Calculated properties

With DFT (r2SCAN), we obtain for HfTi2Ni2Pd2As4 (Pm) an ω_p of 0.96 eV, a v_F,rms of 1.95 ×10⁵ m/s, a bulk resistivity × electron mean free path of 110 ×10⁻¹⁶ Ω m², a min. plasma freq. of 0.77 eV, a maximum plasma frequency of 1.06 eV and a ρλ along the most favorable axis of 84.7 ×10⁻¹⁶ Ω m².